DFT results

## Ruddlesden–Popper Sr3Ti2O7 [I4/mmm]
Boltzmann equation in r²SCAN results
relative coherence contribution to the lattice thermal conductivity at 300 K (BTE, r2SCAN): 17.52 %
κL anisotropy (max/min) at 300 K from the r²SCAN phonon BTE: 1.96
lowest directional κL at 300 K (r2SCAN, phonon BTE): 2.90 W/(m·K)
average phonon broadening relative to mode frequency at 300 K from the BTE with the r2SCAN functional: 4.13 %
direction-averaged lattice contribution to the thermal conductivity at 300 K from Boltzmann transport theory at the r2SCAN level: 4.75 W/(m·K)
r2SCAN orientationally averaged lattice thermal conductivity κ_lat for 20 nm grains at 300 K: 3.43 W/(m·K)

## wurtzite CdTe [P6_3mc]
Boltzmann equation in r²SCAN+rVV10 results
relative coherence contribution to the lattice thermal conductivity at 300 K (BTE, r2SCAN): 1.48 %
ratio of the largest to the smallest principal lattice thermal conductivity at 300 K in r2SCAN with van der Waals interactions: 1.06
lowest directional κL at 300 K (r2SCAN+vdW): 3.75 W/(m·K)
mean phonon Γ/ω (r2SCAN+vdW, 300 K): 3.0 %
direction-averaged lattice contribution to the thermal conductivity at 300 K from Boltzmann transport theory at the r2SCAN level: 3.83 W/(m·K)
lab value: CdTe (F-43m): thermal conductivity 0.06 W/(cm K) (300 K)